Simulation summary

GW (G0W0 from HSE06) gives ordered Sc$_{0.75}$Al$_{0.25}$N (No. 221) (under an applied pressure of 15 GPa) a computed E$_g$ of 1.63 eV.
DFT (r2SCAN) predicts that Ti$_4$MnBi$_2$ (No. 140) has a ρλ figure of merit along the worst transport axis of 103 ×10⁻¹⁶ Ω m² and a transport spin polarization of 93 %.
DFT (r2SCAN) predicts that Co4Pd3 (I4/mmm) has a second-order elastic constant C$_{11}$ of 356 GPa, a second-order elastic constant C$_{12}$ of 95.5 GPa, a second-order elastic constant C$_{13}$ of 155 GPa, a second-order elastic constant C$_{33}$ of 231 GPa, a second-order elastic constant C$_{44}$ of 111 GPa and a second-order elastic constant C$_{66}$ of 51.8 GPa.
r2SCAN with HSE06 band edges predicts that NbC/AlP(110) (remark: this method failed a lab check: a barrier's change between two contacts on one III–V crystal; this method failed a lab check: a barrier's change between two nitrides or other such compounds on Si or Ge) has an n-type Schottky barrier of 0.53 eV and a p-type Schottky barrier of 1.73 eV.
r2SCAN + SOC predicts that conduction electrons in KLa$_2$NbO$_6$ (No. 12) has a Seebeck coefficient α for a doping density of 1e+18/cm³ at 600 K of -712 μV K⁻¹, a Seebeck coefficient α for a doping density of 1e+19/cm³ at 600 K of -513 μV K⁻¹, a Seebeck coefficient α for a doping density of 1e+20/cm³ at 600 K of -315 μV K⁻¹ and a Seebeck coefficient α for a doping density of 1e+21/cm³ at 600 K of -122 μV K⁻¹.
DFT (r2SCAN) gives Zn$_3$Al$_2$ (No. 166) a ρλ figure of merit along the worst transport axis of 9.20 ×10⁻¹⁶ Ω m².
r2SCAN with the coupling to phonons gives Ti$_3$Co$_3$Ga (No. 63) a r2SCAN Sommerfeld coefficient of 15.09 mJ/(mol K²).
hybrid DFT (HSE06) gives BiTe (Fm-3m) (remark: doubtful) a ⟨v$_F$⟩ of 13.27 10⁵ m/s.